1. trigonal Te (space group P3221, no. 154): PBE unit-cell volume 105.3 Å³, number of atoms in the cell 3
2. Ba2Ir2Al7Ga (space group P2/m): PBEsol unit-cell volume (12 atoms) 249.2 Å³
3. trigonal Ru3Zn (space group P-3m1, no. 164): r2SCAN unit-cell volume (Z = 2) 108.7 Å³
4. thiospinel CuV2S4: BLYP unit-cell volume (Z = 8) 1015 Å³
5. Sc29Ta8Ag38Al5 (space group I-42m): r2SCAN unit-cell volume (640 atoms) 12170 Å³
6. rhombohedral Mg4HfN4 (space group R-3m, no. 166): r2SCAN unit-cell volume (hexagonal axes) 305.9 Å³, number of formula units Z 3
7. Sn4CdS3Se2 (space group I4mm): PBEsol unit-cell volume (20 atoms) 480.1 Å³
8. tetragonal MgC2 (space group P42/mnm, no. 136): r2SCAN unit-cell volume (Z = 2) 76.44 Å³
9. orthorhombic Ge2Sn2S3Te (space group Amm2, no. 38): rVV10 unit-cell volume (16 atoms) 410.9 Å³
10. orthorhombic TiV2CrN4 (space group Cmmm, no. 65): MACE-MPA-0 (machine-learned potential) unit-cell volume 139.2 Å³, number of formula units Z 2
11. Zr2SO (space group P-6m2): r2SCAN unit-cell volume 60.01 Å³, number of atoms in the cell 4, volume per atom 15.00 Å³
12. hexagonal RbI (space group P63/mmc, no. 194): PET-OMAD-S (machine-learned potential) unit-cell volume (Z = 2) 193.7 Å³